1. chalcopyrite As2CdGe: r2SCAN+rVV10 shifted to the HSE06 gap n(E ⊥ c) at 589 nm 4.65, RI at 589 nm (along c) 4.79 [measured: refractive index 3.53 (single crystal, at 5300 nm, in the basal plane, 293 K), refractive index 3.5942 (at 10000 nm, along c)]
2. triclinic Al2B28Ca [P1, No. 1]: r2SCAN shifted to the HSE06 gap n(589 nm) at 15° from the b axis 3.14, n(589 nm) at 19° from c 3.18, RI at 589 nm (vibration direction 30° from a) 3.26